Ba8AuGe2 in C2/m was studied in r2SCAN meta-GGA, where its E above hull equals 66 meV per atom, its cohesion energy equals 2.94 eV/atom, its volumetric mass density equals 5.10 g/cm^3 and its formation energy with SOC equals -0.441 eV/atom.